First-principles data

RhY<sub>3</sub>Ge<sub>3</sub> in C2/m, No. 12; DFT-r2SCAN; resistivity–mean free path product along the worst axis 36.3 ×10⁻¹⁶ Ω m²
GaRu<sub>3</sub>Y<sub>2</sub> in R-3m, No. 166; DFT-r2SCAN; resistivity–mean free path product along the worst axis 14.0 ×10⁻¹⁶ Ω m²; transport spin polarization -3 %
Ti2PdAu2 in C2/m; DFT-r2SCAN; resistivity–mean free path product along the worst axis 35.3 ×10⁻¹⁶ Ω m²
ZnY<sub>2</sub>Te in Cmcm, No. 63; r2SCAN+rVV10; resistivity–mean free path product along the worst axis 49.8 ×10⁻¹⁶ Ω m²; transport spin polarization 12 %
MoPt2-type VPt2 in Immm; DFT-r2SCAN; resistivity–mean free path product along the worst axis 22.2 ×10⁻¹⁶ Ω m²
La<sub>3</sub>Si<sub>2</sub> in Immm, No. 71; DFT-r2SCAN; resistivity–mean free path product along the worst axis 38.0 ×10⁻¹⁶ Ω m²; transport spin polarization 66 %
La2NiCu3Sn4 in P-4m2; DFT-r2SCAN; resistivity–mean free path product along the worst axis 27.4 ×10⁻¹⁶ Ω m²
Al<sub>2</sub>FeZr<sub>3</sub>Hf<sub>3</sub> in P-62m, No. 189; DFT-r2SCAN; resistivity–mean free path product along the worst axis 36.0 ×10⁻¹⁶ Ω m²